First-principles data

crystal	symmetry	theory	remark	result
InV(BF4)F2	P1	r2SCAN+U+rVV10	-	CBM effective mass 1.00 m₀
Ga0.625Al0.375N/Ga0.875Al0.125N heterostructure, pseudomorphic on GaN(0001)	-	HSE06 + spin-orbit coupling	this method failed a lab check: barrier for holes	E_v(Ga0.625Al0.375N) - E_v(Ga0.875Al0.125N) -0.109 eV